## Cs3NdCr3O12 (C2/c)
HSE06 results
remark: 4f levels left out
theoretical band gap: 4.0 eV

## orthorhombic magnesium hafnium oxide MgHf2O5 (Cmcm), electron transport
HSE06+SOC results
Seebeck coefficient at 900 K (doping 1e+18 per cm³): -617 μV/K
Seebeck coefficient at 900 K (doping 1e+19 per cm³): -421 μV/K
Seebeck coefficient at 900 K (doping 1e+20 per cm³): -242 μV/K
Seebeck coefficient at 900 K (doping 1e+21 per cm³): -113 μV/K

## cubic lanthanum lutetium scandium oxide La6LuScO2 (Fm-3m), (001) biaxial strain, ε = -1%
r2SCAN+D3(BJ) results
volume: 26 Å³/atom

## rhombohedral potassium sodium cadmium chloride K3Na3CdCl8 (R-3m)
r2SCAN+rVV10 results
distance to the next valence band: 0.00 eV

## monoclinic digallium tritelluride (Ga2Te3) (Cc)
r2SCAN results
density: 5.41 g/cm³
energy above competing phases: -3 meV/atom
cohesive energy: 2.90 eV/atom
measured: Ga2Te3 (F-43m): cohesive energy 3.04 eV per atom (heats of formation); Ga2Te3 (cubic, F-43m): density 5.57 g/cm³ (298 K)

## orthorhombic Ca4(CN2)N2 (Pnma), point defect Li_Ca, on the 4c site with fractional coordinates (0.11, 0.25, 0.17)
r2SCAN with HSE06 band edges results
zero phonon line (electron capture at charge 0): 1.97 eV
relaxation energy (electron capture at charge 0): 0.58 eV
mean phonon energy (electron capture at charge 0): 52 meV
lower bound on the Huang Rhys factor (electron capture at charge 0): 11.1
classical barrier to nonradiative capture (electron capture at charge 0): 0.83 eV
emission peak if radiative (electron capture at charge 0): 1.39 eV

## rhombohedral K2ScTe3O12 (R-3m)
r2SCAN results
states at Fermi level with spin-orbit coupling: 0.30 per eV per atom

## tetragonal gallium aluminum antimonide GaAlSb2 (P-4m2)
r2SCAN results
Frohlich coupling (hole): 0.088
Frohlich coupling (electron): 0.055